First-principles data

At the MACE-MPA-0 (machine-learned potential) level, NbMoN2 (No. 156) shows a volume of the conventional unit cell (4 atoms) of 50.16 Å³.
At the PET-MAD-S 1.6 (machine-learned potential) level, SrBaF4 (No. 123) shows a volume of the conventional unit cell of 107.7 Å³ and a number of formula units Z of 1.
At the Stillinger-Weber (force field) level, Hg8SeTe7 (No. 25) shows a volume of the conventional unit cell (16 atoms) of 527.4 Å³.
According to r2SCAN+rVV10, BiNbO2(SeO3)2 (No. 39) has a volume of the conventional unit cell (Z = 4) of 660.0 Å³.
According to PET-OMat-S (machine-learned potential), Ti3AlCo4 (Im-3m) has a volume of the conventional unit cell (Z = 2) of 206.0 Å³.
At the r2SCAN level, MnNb35N18 (No. 1) shows a volume of the conventional unit cell of 725.8 Å³ and a number of atoms in the cell of 54.
At the Stillinger-Weber (force field) level, CdHg3S3Te (No. 156) shows a volume of the conventional unit cell (8 atoms) of 215.0 Å³.
At the PBEsol level, TaB (No. 11) shows a volume of the conventional unit cell of 44.48 Å³ and a number of atoms in the cell of 4.